ZrSe2 (R-3m), holes by r2SCAN + spin-orbit coupling (remark: The undoped crystal's own electrons and holes change the coefficient by 10 μV/K or more up to 10¹⁹ per cm³ at 600 K and up to 10¹⁹ at 900 K, and the second set's often at heavier doping and lower temperature too. Those values, of which some even have their sign reversed, hang on the gap, and on giving electrons and holes the same relaxation time. r2SCAN usually makes a gap too narrow. HSE06 gives these bands a gap of 0.71 eV) => Seebeck coefficient at 600 K (doping 1e+18 per cm³) 158 μV/K, Seebeck coefficient at 600 K (doping 1e+19 per cm³) 346 μV/K, Seebeck coefficient at 600 K (doping 1e+20 per cm³) 192 μV/K, Seebeck coefficient at 600 K (doping 1e+21 per cm³) 65 μV/K
hexagonal Ta2GaC(0001)/rhombohedral copper indium oxide (11-20) by r2SCAN+rVV10 (remark: this method failed a lab check: work of separation) => work of separation 3.48 J/m²
Se42.8Te26.2As21Si10 glass by r2SCAN+D3 (remark: a learned potential made the glass) => formation energy -0.083 eV/atom
Co10 Ge1 Ni5 Pt4 (P4/mmm) by DFT-r2SCAN => volume 12 Å³/atom
Hg1 Np3 O12 Tl2 (C2/m) by DFT-r2SCAN => formation energy -2.2 eV/atom
Co4 Ga1 Nb1 (F-43m) by DFT-r2SCAN => nearest neighbours (Co–Co) 2.36 Å, nearest neighbours (Co–Ga) 2.77 Å, nearest neighbours (Nb–Co) 2.77 Å
I1 K1 O6 Ru1 (P312) by DFT-r2SCAN => electrons per atom (filled shells, K 3p) 6.0, band centre from the valence band top (filled shells, K 3p) -12.28 eV, electrons per atom (filled shells, Ru 4d) 5.8, band centre from the valence band top (filled shells, Ru 4d) -3.81 eV, electrons per atom (filled shells, I 5p) 1.5, band centre from the valence band top (filled shells, I 5p) -7.77 eV
C16H14Cu2I2S2 (P-1) by r2SCAN+rVV10 => mean electron effective mass 19.00 m_e
Ag1 Cu1 S4 Sn2 (Fmm2) by DFT-r2SCAN (remark: has imaginary modes) => most imaginary phonon frequency -178 cm-1, highest phonon frequency 315 cm-1
6-manganese tetraphosphide (P-1) by DFT-r2SCAN => gap slope with pressure 9.9 meV/GPa, computed gap slope with log volume -1.42 eV, computed least direct gap slope with log volume -1.77 eV, hydrostatic bulk modulus 144 GPa
ScTa2O6 (P321) by DFT-r2SCAN => hydrostatic bulk modulus 225 GPa
As1 Ba1 Sb1 Zn2 (P4/nmm) by DFT-r2SCAN => states at Fermi level with spin-orbit coupling 0.23 per eV per atom
Bi1 Os1 Se1 (P2_1/c) by DFT-r2SCAN => density 12.37 g/cm³, energy above competing phases 205 meV/atom, cohesive energy 4.34 eV/atom; vs measured: density 12.54 g/cm³ (arsenopyrite type, 298 K, X-ray density)
Ga2 In2 Mg3 (P-1) by DFT-r2SCAN => bulk modulus 46 GPa
LaFeF6 (Fm-3m), +1.6% biaxial strain in the (110) plane by PET-OMat-S (machine-learned potential) => lowest optical phonon at the zone centre (negative if imaginary) 27.83 cm⁻¹
C4 Mo1 Si1 Ti2 (P3m1), neutral molybdenum vacancy (V_Mo) (site 1 of 2), 48-atom supercell, referenced to the pure elements by PET-OMAD-S (machine-learned potential) => formation energy 2.3 eV
Mn1 S2 Zr6 (P-62m) by DFT-r2SCAN => resistivity times mean free path along worst axis 38.0 ×10⁻¹⁶ Ω m²
Cl8 H2 Na1 Os1 (C2/m) by r2SCAN+rVV10 => sizes of spin moments (with spin-orbit coupling, Os) 1.55 μB
BaSr2Zn4 (Immm) by DFT-r2SCAN => mean Bader basin volume (Ba) 29.4 Å³, mean Bader basin volume (Sr) 25.1 Å³, mean Bader basin volume (Zn) 32.8 Å³
Ba2 Co1 O6 Ta1 (Immm) by r2SCAN+U => formation energy -2.8 eV/atom
Au4 Cu1 Pd4 (I4/mmm) by DFT-r2SCAN => unscreened plasma energy of free electrons 6.21 eV, lowest plasmon 23.67 eV, plasmonic quality −ε1/ε2 at 633 nm 0.54, sunlight absorbed by an opaque piece 34 %, daylight through a 10 nm film 29 %, width of hyperbolic range 0.00 eV
Ag1 Al1 Au4 Mg2 (R-3m), (11-20)-oriented surface, 11.4 Å thick film by DFT-HSE06 => work function 4.4 eV
cubic strontium oxide (100) with a hafnium oxide (010) (Pbca) overlayer by r2SCAN+rVV10 with HSE06 band edges => valence offset (film less substrate) -0.63 eV, conduction offset (film less substrate) 0.61 eV
Br6 In1 Rh1 (C2) by PBEsol+DMFT => largest lasting moment of a d shell in the paramagnet 0.026 μB, largest instantaneous moment of a d shell 1.131 μB